DFT results

Compound  Symmetry  System  Functional  Remark  ΔHf (EF = E_VBM + Eg/2) [eV]
In2O5Ra2  Ima2  In-on-Ra antisite defect, defect formation energy minimized over growth conditions  r2SCAN with HSE06 band edges  -  0.58
AlCuMg2Se4  I-42m  vanadium substitutional on Mg, defect formation energy minimized over growth conditions  r2SCAN with HSE06 band edges  further charges may be stable  1.12
AlGaTe3  Cc  F substitutional on Te, Wyckoff site 4a, (x, y, z) = (0.4, 0.08, 0.65), atomic chemical potentials minimizing the defect formation energy  r2SCAN+rVV10 with HSE06 band edges  further charges may be stable  1.81
InSbSe  Pm  N substitutional on Se, Wyckoff site 1a, (x, y, z) = (0.6, 0, 0.86), atomic chemical potentials minimizing the defect formation energy  r2SCAN+rVV10 with HSE06 band edges  -  2.34
As26Ga27N  P1  N-on-Ga antisite defect, Wyckoff site 1a, (x, y, z) = (0.26, 0.52, 0.93), atomic chemical potentials minimizing the defect formation energy  r2SCAN with HSE06 band edges  further charges may be stable  5.42
sulvanite-type Cu3NbTe4  -  Te vacancy, defect formation energy minimized over growth conditions  r2SCAN+rVV10 with HSE06 band edges  -  3.34
LaOPZn  P4/nmm  C substitutional on P, defect formation energy minimized over growth conditions  r2SCAN with HSE06 band edges  further charges may be stable  2.63
AsOYZn  P4/nmm  F substitutional on O, defect formation energy minimized over growth conditions  r2SCAN with HSE06 band edges  further charges may be stable  0.57
Cd2P3SbSn2  C2  Ni substitutional on Sn, defect formation energy minimized over growth conditions  r2SCAN+rVV10 with HSE06 band edges  -  2.09
KDyS2  R-3m  Dy on K's site, in the growth that favours it most  r2SCAN+rVV10 with HSE06 band edges  further charges may be stable  -0.96
Al2MgN4Si  I-42m  Li substitutional on Mg, defect formation energy minimized over growth conditions  r2SCAN with HSE06 band edges  further charges may be stable  1.09
Y2(CN2)3  C2/m  O on N's site, site 4i at 0.01 0 0.24, in equilibrium with the phases into which the crystal would decompose  r2SCAN with HSE06 band edges  -  2.06
CdSe2Zn  I-42d  Ni substitutional on Zn, defect formation energy minimized over growth conditions  r2SCAN+rVV10 with HSE06 band edges  -  0.51
PS4Sb  P-1  S-on-Sb antisite defect, 2i site at (0.14, 0.98, 0.34), under the growth conditions most favorable for the defect  r2SCAN+rVV10 with HSE06 band edges  -  0.56
AsGa  -  Ru interstitial defect, defect formation energy minimized over growth conditions  r2SCAN with HSE06 band edges  -  3.52
CuKSe3Zr  Cmcm  H interstitial defect, defect formation energy minimized over growth conditions  r2SCAN with HSE06 band edges  -  1.72
YAG (Al5O12Y3)  -  Hf substitutional on Y, defect formation energy minimized over growth conditions  r2SCAN with HSE06 band edges  further charges may be stable  -1.13
ZrGe2O6  C2/c  Cl on O's site, site 8f at 0.13 0.49 0.95, in the growth that favours it most  r2SCAN with HSE06 band edges  -  0.60
BaMg(CO3)2  R-3  Ba vacancy, in the growth that favours it most  r2SCAN with HSE06 band edges  further charges may be stable  -0.52
KNaLaNbO5  P4/nmm  Na vacancy, in the growth that favours it most  r2SCAN with HSE06 band edges  -  0.58
Ga7N8Sc  Cm  Ga vacancy, 4b site (0.34, 0.25, 0.17), under growth conditions most favorable to the defect  r2SCAN with HSE06 band edges  further charges may be stable  7.04
SrNb2O4  Pbcm  O vacancy, site 4d at 0.49 0.65 0.25, in the growth that favours it most  r2SCAN with HSE06 band edges  -  1.12
Cu2MgO4  I41/a  Cu vacancy, in equilibrium with the competing phases the host would decompose into  r2SCAN with HSE06 band edges  further charges may be stable  1.80
O3-NaO2Rh  R-3m  Rh self-interstitial, defect formation energy minimized over growth conditions  r2SCAN with HSE06 band edges  -  6.53
CuScSe3Sr  P21/m  Zr substitutional on Sc, defect formation energy minimized over growth conditions  r2SCAN with HSE06 band edges  -  0.24
Cu2CdSiSe2S2  C2  Mg on Cu's site, in the growth that favours it most  r2SCAN with HSE06 band edges  -  0.82
BeGeN2  Pna21  O substitutional on N, 4a site (0.07, 0.12, 0.37), in equilibrium with the host's decomposition products  r2SCAN with HSE06 band edges  -  1.99
Au3K3Sb2  R-3m  Ba substitutional on K, 6c position, (x, y, z) = (0, 0, 0.42), growth chemical potentials minimizing the defect's E_form  r2SCAN+rVV10 with HSE06 band edges  further charges may be stable  0.46
NaO4PZn  P21/c  O vacancy, 4e site, x = 0.31, y = 0.64, z = 0.09, in the growth limit that most favours the defect  r2SCAN with HSE06 band edges  further charges may be stable  1.30
zinc-blende BeS  -  F substitutional on S, defect formation energy minimized over growth conditions  r2SCAN with HSE06 band edges  further charges may be stable  1.53
P6Rb4Se18Th2  P-1  Cl substitutional on Se, 2i site at (0.27, 0.03, 0.98), under the growth conditions most favorable for the defect  r2SCAN+rVV10 with HSE06 band edges  -  1.20
1T-Se2Sn  -  Sb substitutional on Sn, defect formation energy minimized over growth conditions  r2SCAN+rVV10 with HSE06 band edges  -  0.18